Calculated properties

When tetragonal Ta8CoPd3 in No. 123 is calculated with PBEsol+DMFT, the electronic heat capacity coefficient is 28.07 mJ/(mol K²).
When Zr4MoCN4 in Imm2 is calculated with PBEsol+DMFT, the electronic heat capacity coefficient is 9.24 mJ/(mol K²).
When a (100)-oriented tetragonal VPt7 surface in No. 139 (5.8 Å thick) is calculated with PBEsol+DMFT, the electronic heat capacity coefficient is 29.432 mJ/(mol K²).
We ran PBEsol+DMFT on Mn5Pt in Cmmm (+2.25% shear strain between [001] and [100]) and found that its electronic heat capacity coefficient is 68.70 mJ/(mol K²).
When orthorhombic VNbP2 in No. 26 is calculated with PBEsol+DMFT, the electronic heat capacity coefficient is 5.920 mJ/(mol K²).
We ran PBEsol+DMFT on trigonal AgAuNiSn in No. 156 and found that its electronic heat capacity coefficient is 4.216 mJ/(mol K²).
We ran PBEsol+DMFT on a (10-10)-oriented hexagonal NiWP2 surface in No. 194 (8.6 Å thick) and found that its electronic heat capacity coefficient is 6.208 mJ/(mol K²).
We ran PBEsol+DMFT on CrB-type vanadium monoboride (VB) in No. 63 (-4.5% [010] uniaxial strain) and found that its electronic heat capacity coefficient is 1.592 mJ/(mol K²).
When Cr3Ir in Pm-3m is calculated with PBEsol+DMFT, the electronic heat capacity coefficient is 17.116 mJ/(mol K²).
When CoGe in Pnma is calculated with PBEsol+DMFT, the electronic heat capacity coefficient is 5.448 mJ/(mol K²).
We ran PBEsol+DMFT on orthorhombic ordered Mn2Ga0.5In0.5 in No. 65 and found that its electronic heat capacity coefficient is 14.832 mJ/(mol K²).
We ran PBEsol+DMFT on V2Mn3Al in Cmmm (+1.6% uniaxial strain along [100], other dimensions held) and found that its electronic heat capacity coefficient is 49.668 mJ/(mol K²).